| Crystal | Space group | Functional | Cell volume V [Å³] | Number of atoms in the cell |
|---|---|---|---|---|
| Bi$_{2}$Se$_{2}$ICl | Pmn2$_{1}$ | DFT-r2SCAN | 404.1 | 12 |